formula, space group, theory, result
SrMgPdSn2, "F222, No. 22", mBEEF, conventional cell volume (20 atoms) 497.4 Å³; volume per atom 24.87 Å³
TiVO4, Cmmm, CHGNet 0.3.0 (machine-learned potential), unit cell volume (12 atoms) 126.1 Å³; volume per atom 10.51 Å³
ZrTi3N, "Pm-3m, No. 221", r2SCAN meta-GGA, unit cell volume (5 atoms) 76.15 Å³
NiTi2NbN5, C2/m, r2SCAN meta-GGA, cell volume 694.1 Å³; number of formula units Z 8
RbAuTe, "P63/mmc, No. 194", DFT-LDA, volume of the unit cell 187.6 Å³; number of atoms in the cell 6
CsAgBr2I, I4/mmm, MACE-MPA-0 (machine-learned potential), cell volume V (Z = 4) 744.0 Å³
CoNiPd, "Imm2, No. 44", MACE-MPA-0 (machine-learned potential), unit-cell volume (6 atoms) 75.84 Å³
calcite-type InBO3, -, PET-OMat-S (machine-learned potential), "volume of the conventional unit cell (hexagonal axes, Z = 6) 326.9 Å³"